First-principles data

CaMgAsCl (space group R3̄m) / HSE06+D3 / volume of the conventional unit cell (hexagonal axes, 24 atoms) 594.8 Å³ / volume per atom 24.78 Å³
carbon diselenide (space group Pbcn) / rVV10 / cell volume V 343.9 Å³ / number of formula units Z 4